Simulation summary

Cu4O3 in I41/amd
functional: vdW-DF3-opt2
unit cell volume (28 atoms): 337.7 Å³

scheelite-type NH4IO4
functional: r2SCAN+D4
unit cell volume (Z = 4): 442.0 Å³
volume per atom: 11.05 Å³